Calculated properties

Calculations on tetragonal BaAg$_2$Se$_2$ (I4/mmm) with r2SCAN+rVV10, averaged at 300 K yield an avg. m$_h$* of 0.92 m₀.